Computed values

According to PBE+D3(BJ), rock-salt calcium sulfide has a unit cell volume of 178.6 Å³, a number of atoms in the cell of 8 and a volume per atom of 22.32 Å³.
According to PBEsol, Rb2Sn2Cl5Br (Cmmm) has a unit cell volume of 682.5 Å³ and a number of formula units Z of 2.
At the r2SCAN level, L21 AlFe₂Ta shows a unit cell volume of 201.9 Å³ and a number of atoms in the cell of 16.
According to revTPSS, Zn2Ge (Fm-3m) has a unit cell volume (Z = 4) of 198.8 Å³.